DFT results

* Y2Zn2Cd (P4/mbm), on the lattice of Y2Zn2In: vdW-DF-cx (remark: doubtful) electronic density of states near the Fermi level (within about 0.2 eV) 1.074 states/eV per atom
* rhombohedral Sc-Pt-In compound Sc3Pt4In(10-10) slab (R-3m), 4.0 Å thin film: PBEsol electronic density of states near the Fermi level (within about 0.2 eV) 0.611 states/eV per atom
* SmSF (P4/nmm), at 4 GPa: r2SCAN+SOC electronic density of states near the Fermi level (within about 0.2 eV) 0.856 states/eV per atom, largest atomic spin magnetic moment 4.937 Bohr magnetons, highest atom-resolved orbital moment m_L in absolute value 0.472 Bohr magnetons
* rhombohedral YMn2Si (yttrium manganese silicide) (R3m), (11-20) facet, 11.5 Å thin film: PBEsol electronic density of states near the Fermi level (within about 0.2 eV) 0.825 states/eV per atom, near-E_F spin polarization 5.87 %, largest atomic spin magnetic moment 2.014 Bohr magnetons
* Ag2V3S6Se (P-62m), (10-10) surface, 4.7 Å film: r2SCAN electronic density of states near the Fermi level (within about 0.2 eV) 0.547 states/eV per atom
* tetragonal Fe-Rh-Al compound FeRh3Al2 (P4/mmm), ε_[100] = -1.5%, uniaxial: LDA electronic density of states near the Fermi level (within about 0.2 eV) 0.528 states/eV per atom, near-E_F spin polarization -62.66 %, largest atomic spin magnetic moment 3.014 Bohr magnetons
* orthorhombic Li-Cu compound Li7Cu (Cmmm), strained +4.5% in shear between [010] and [100]: PBEsol electronic density of states near the Fermi level (within about 0.2 eV) 0.385 states/eV per atom, energy relative to the unstrained structure 1.324 meV per atom, τ_shear 0.563 GPa
* tetragonal Nb4N5 (niobium nitride) (I4/m), ε_[100] = +0.75%, uniaxial: HSEsol electronic density of states near the Fermi level (within about 0.2 eV) 0.152 states/eV per atom, energy relative to the unstrained structure 1.028 meV per atom, stress along the uniaxial loading direction (positive for tension) 3.995 GPa